Computed values

Calculations on InAl3P4 (space group P-43m, #215) with BLYP yield a conventional cell volume of 183.4 Å³, a number of formula units Z of 1 and a volume per atom of 22.93 Å³.